Calculated properties

| crystal | symmetry | measured | functional | result |
|---|---|---|---|---|
| fcc Ba | - | Ba (Im-3m): cohesive energy = 42.5 kcal/mol, or 1.84 eV per atom (heat of atomisation); Ba (bcc, Im-3m): density = 3.59 g/cm³ (293 K, X-ray diffraction) | DFT-r2SCAN | atomisation energy per atom 2.00 eV per atom; density ρ 3.40 g cm⁻³ |
| VNi6Ge | P4/mmm | - | DFT-r2SCAN | atomisation energy per atom 4.77 eV per atom; N(EF) 0.588 per eV per atom |
| monoclinic Na3Se6Sn2U | C2/m, No. 12 | - | r²SCAN+rVV10 | atomisation energy per atom 3.83 eV per atom; density ρ 5.41 g cm⁻³; ΔHf (incl. SOC) -1.117 eV per atom |
| orthorhombic HIIn | Immm, No. 71 | - | AFQMC | atomisation energy per atom 2.442 eV per atom |